We ran r²SCAN+U+rVV10 on AlVCl6 (C2/c) and found that its net spin moment is 0.00 μB/atom.